Computed values

Formula & Symmetry & Case & Theory & Remark & Result \\
\hline
Mg₂ZnTe₃ & Immm & - & r2SCAN & - & ρ 5.398 g/cc; average nearest-neighbor distance 2.914 Å; unit-cell parameter a 4.154 Å; lattice constant b 5.889 Å; unit-cell edge length c 12.49 Å; average of the 6 shortest interatomic distances from the Mg site 2.961 Å \\
MgBeZnSe₃ & P3m1 & - & r2SCAN & - & wavenumber of the lowest-lying optical phonon at the Brillouin zone centre (negative if imaginary) 48.53 1/cm; ⟨ε_∞⟩ 5.342; mean long-wavelength refractive index 2.311; refractive index difference n_e − n_o -0.017 \\
Rb₄K₂SbAs & P6̄m2 & - & r²SCAN+rVV10 & - & volume 42.7 Å³ per atom \\
CsBiIn₂Cl₆ & R3 & - & r²SCAN+rVV10 shifted to the HSE06 gap & - & static index of refraction (electronic only) 1.98; ion-clamped dielectric constant 3.92; refractive index at a wavelength of 589 nm 2.06; static electronic birefringence 0.009; birefringence at 589 nm 0.009; Abbe number (ν_d) 16 \\
Cd₆TiO₈ & Fm3̄m & - & r2SCAN & - & n-type DOS effective mass 0.23 m_e; effective conduction band density of states (300 K) 2.8e+18 cm⁻³; spacing of the two lowest CBs 2.18 eV; effective mass (holes) 1.0 m_e; effective hole mass for density of states calculations 3.1 m_e; valence band effective density of states N_v at 300 K 1.3e+20 cm⁻³ \\
YCrO4F & C2/m & - & r2SCAN & - & stiffness matrix element C46 -0.7 GPa \\
AgRhF₅ & C2/c & - & r2SCAN & - & G 12.3 GPa; E 33.0 GPa; Poisson's ratio 0.34; ρ 5.20 g/cc; bulk modulus (K) 31.5 GPa; universal anisotropy index A^U 8.7 \\
lacunar spinel AlMo₄S₈ & F4̄3m & neutral vacant Al site, Al-rich conditions & r2SCAN & - & formation energy before relaxation 4.87 eV; net magnetic moment change Δμ -3 Bohr magnetons \\
Ba₅Bi₂O₁₀ & Cc & - & r2SCAN & - & Froehlich coupling parameter of the electron polaron 3.08; electron polaron binding energy E_p 127 meV; polaron-renormalized electron effective mass 1.3 m_e; effective LO phonon energy ħω_LO 40 meV \\
Ba₅GaIr₂O₁₁ & Pnma & - & r2SCAN & - & minimum gallium–oxygen bond distance d_min 1.80 Å; minimum iridium–oxygen bond distance d_min 1.92 Å; minimum barium–oxygen bond distance d_min 2.50 Å \\
Rb₂USi₄O₁₂ & P1̄ & for T = 300 K & r2SCAN & - & cutoff frequency for 50% of the phonon heat transport 157 1/cm; cutoff frequency for 90% of the phonon heat transport 619 1/cm \\
Na₂BaCuV₂O₈ & C2/c & - & r2SCAN & - & calculated VBM–CBM gap 1.76 eV \\
β-(Al₀.₃₇₅Ga₀.₆₂₅)₂O₃/β-(Al₀.₁₂₅Ga₀.₈₇₅)₂O₃ heterostructure, pseudomorphic on β-Ga₂O₃(001) & - & - & a dielectric-dependent hybrid with spin–orbit coupling & this method failed a lab check: barrier for holes & ΔE_v (β-(Al0.375Ga0.625)2O3 relative to β-(Al0.125Ga0.875)2O3) -0.0446 eV \\
IrP₃O₉ & Cc & - & r2SCAN & - & spin-orbit-corrected cohesive energy E_coh 5.18 eV per atom \\
LiNbO3-type LiUO₃ & - & - & r²SCAN+U & - & calculated VBM–CBM gap 2.38 eV \\
PdAl₂ & Pnma & substitutional Li impurity at the Pd site, site fraction 1/8 & optB88-vdW & - & density of electronic states g(E) within roughly 0.4 eV on either side of the Fermi level 0.249 states/eV per atom \\